Task: estimate the DFT-r2SCAN result for Ge2 Sc2 Se1 Te4 (space group Cm, no. 8).
Answer: unit cell volume (Z = 2) 512.3 Å³